Simulation summary

When NiAlAs [F-43m] is calculated with PBEsol+DMFT, the γ is 1.665 mJ/(mol K²).
When BaAlSi [Pnma] is calculated with r²SCAN, the E_above_hull is 33 meV per atom, the cohesive energy is 3.87 eV atom⁻¹, the density of states at the Fermi level is 0.26 per eV per atom, the γ_band is 1.86 mJ/(mol K²) and the density is 3.85 g/cm3.
When Fe₄ZnN [C2/c, #15] is calculated with r²SCAN, the E_above_hull is 80 meV per atom, the cohesive energy is 4.15 eV atom⁻¹, the density of states at the Fermi level is 0.55 per eV per atom, the γ_band is 7.80 mJ/(mol K²) and the density is 7.51 g/cm3.
We ran r²SCAN on CeMg2Ag4 [I4/mmm] and found that its E_above_hull is 0.0 meV per atom, its cohesive energy is 2.93 eV atom⁻¹, its density of states at the Fermi level is 0.57 per eV per atom, its γ_band is 9.38 mJ/(mol K²) and its density is 7.16 g/cm3.
When romarchite (SnO) is calculated with r2SCAN+rVV10, the E_above_hull is 39 meV per atom, the cohesive energy is 4.58 eV atom⁻¹, the density of states at the Fermi level is 0.019 per eV per atom, the γ_band is 0.08 mJ/(mol K²), the density is 6.52 g/cm3 and the SOC-corrected formation energy is -1.414 eV atom⁻¹. Experimentally, it has a cohesive energy of 837.1 kJ/mol, or 4.338 eV per atom (standard enthalpy of atomisation at 298 K), a density of 6.45 g/cm³ (given as specific gravity) and a formation enthalpy of -285.8 kJ/mol, or -1.481 eV/atom (298 K).
When a-La₀.₅₆Hf₀.₄₄O₁.₄₁N₀.₂₁ is calculated with r2SCAN+rVV10 (remark: a learned potential made the glass), the S_vib(300 K) is 2.92 k_B per atom and the zero-point energy per atom is 56.6 meV per atom.
When Zr₅Te₄ [I4/m, #87] is calculated with r²SCAN, the isobaric heat capacity at room temperature is 222.3 J/(mol K), the specific heat (300 K) is 0.230 kJ/(kg K) and the electronic heat capacity is 3.6 J/(mol K).
When Sr3Ga3TaSi2O14 [P321] is calculated with r2SCAN, harmonic, the r2SCAN ratio of the top to the bottom of the first phonon gap (1 if gapless) is 1.02, the r2SCAN ZPE is 73.6 meV per atom and the r2SCAN vibrational entropy at 298 K is 458 J/(mol K).